Formula; Symmetry; Theory; Square-wire resistivity ρ (w = 8 nm, T = 300 K) [micro-ohm cm]
SrRu₂As₂; I4/mmm, no. 139; DFT-PBEsol; 42.8
Ni₂Ga₂Ge; P3̄m1, no. 164; DFT-PBEsol; 23.8
NaBa₂Pt; R3̄m, no. 166; DFT-PBEsol; 59.5
Zr₂Cd; I4/mmm, no. 139; DFT-PBEsol; 40.4